Simulation summary

crystal, symmetry, functional, result
Li(NH3)At, P21, r2SCAN+rVV10, hole DOS effective mass 2.5 mₑ; effective DOS Nv (T = 300 K) 9.8e+19 per cm³; energy separation between the two highest valence bands 0.04 eV
InTeBr, P21/c, r2SCAN+rVV10, hole DOS effective mass 1.0 mₑ; effective DOS Nv (T = 300 K) 2.6e+19 per cm³; energy separation between the two highest valence bands 0.24 eV
TiInI4, C2/m, r2SCAN+U+rVV10, hole DOS effective mass 0.66 mₑ; effective DOS Nv (T = 300 K) 1.3e+19 per cm³; splitting between the top valence band and the next same-spin band 0.81 eV